| Formula | Symmetry | Method | Result | measured |
|---|---|---|---|---|
| AlW$_{3}$V$_{4}$ | Pmmm | r²SCAN | energy above the hull (EAH) 51 meV/atom; atomization energy per atom 5.91 eV atom⁻¹; N(E$_{F}$) 0.62 per eV per atom; unrenormalized Sommerfeld coefficient γ$_{0}$ 11.76 mJ/(mol K²); ρ$_{calc}$ 11.29 g/cm^3; binding energy per atom relative to free atoms (SOC included) 5.75 eV atom⁻¹ | - |
| Sn$_{3}$Cu$_{3}$S$_{8}$ | R$\bar{3}$m | r²SCAN | energy above the hull (EAH) 28 meV/atom; atomization energy per atom 3.65 eV atom⁻¹; N(E$_{F}$) 0.25 per eV per atom; unrenormalized Sommerfeld coefficient γ$_{0}$ 8.4 mJ/(mol K²); ρ$_{calc}$ 4.82 g/cm^3; ΔH$_{f}$ (incl. SOC) -0.428 eV atom⁻¹ | - |
| RhZrZn | P4/nmm | PBEsol+DMFT | coefficient of the T-linear term in the electronic heat capacity 3.450 mJ/(mol K²) | - |
| Mn$_{2}$MoGeN | P4/mbm | r²SCAN | energy above the hull (EAH) 104 meV/atom; atomization energy per atom 4.43 eV atom⁻¹; N(E$_{F}$) 0.50 per eV per atom; unrenormalized Sommerfeld coefficient γ$_{0}$ 5.85 mJ/(mol K²); ρ$_{calc}$ 7.80 g/cm^3 | - |
| Al$_{12}$Ca | I4/mmm | r²SCAN | energy above the hull (EAH) 40 meV/atom; atomization energy per atom 3.52 eV atom⁻¹; N(E$_{F}$) 0.39 per eV per atom; unrenormalized Sommerfeld coefficient γ$_{0}$ 11.8 mJ/(mol K²); ρ$_{calc}$ 2.63 g/cm^3 | - |
| Sn$_{4}$GaZnRu$_{6}$ | P6/mmm | PBEsol+DMFT | coefficient of the T-linear term in the electronic heat capacity 77.30 mJ/(mol K²) | - |
| CrTaTi | Amm2 | r²SCAN | energy above the hull (EAH) 93 meV/atom; atomization energy per atom 5.29 eV atom⁻¹; N(E$_{F}$) 0.57 per eV per atom; unrenormalized Sommerfeld coefficient γ$_{0}$ 3.99 mJ/(mol K²); ρ$_{calc}$ 9.95 g/cm^3; ΔH$_{f}$ (incl. SOC) 0.087 eV atom⁻¹ | - |
| titanium diselenide (TiSe2) | P6$_{3}$/mmc | r²SCAN+rVV10 | energy above the hull (EAH) 66 meV/atom; atomization energy per atom 4.68 eV atom⁻¹; N(E$_{F}$) 0.29 per eV per atom; unrenormalized Sommerfeld coefficient γ$_{0}$ 2.07 mJ/(mol K²); ρ$_{calc}$ 5.20 g/cm^3 | TiSe2 (P-3m1): cohesive energy = 4.49 eV per atom (heats of formation); TiSe2 (hexagonal, P-3m1): density = 5.26 g/cm³ |
| Co$_{3}$Si | Cmcm | PBEsol+DMFT | coefficient of the T-linear term in the electronic heat capacity 48.48 mJ/(mol K²) | - |
| GaCuHf$_{2}$ | Amm2 | r²SCAN | energy above the hull (EAH) 50 meV/atom; atomization energy per atom 5.22 eV atom⁻¹; N(E$_{F}$) 0.76 per eV per atom; unrenormalized Sommerfeld coefficient γ$_{0}$ 7.16 mJ/(mol K²); ρ$_{calc}$ 11.52 g/cm^3; ΔH$_{f}$ (incl. SOC) -0.354 eV atom⁻¹ | - |
| Rh$_{2}$RuHfB | P4/mmm | r²SCAN | energy above the hull (EAH) 66 meV/atom; atomization energy per atom 6.66 eV atom⁻¹; N(E$_{F}$) 0.61 per eV per atom; unrenormalized Sommerfeld coefficient γ$_{0}$ 7.20 mJ/(mol K²); ρ$_{calc}$ 12.03 g/cm^3; ΔH$_{f}$ (incl. SOC) -0.709 eV atom⁻¹ | - |
| GaMo | P4/nmm | r²SCAN | energy above the hull (EAH) 104 meV/atom; atomization energy per atom 4.32 eV atom⁻¹; N(E$_{F}$) 0.50 per eV per atom; unrenormalized Sommerfeld coefficient γ$_{0}$ 2.34 mJ/(mol K²); ρ$_{calc}$ 9.03 g/cm^3 | - |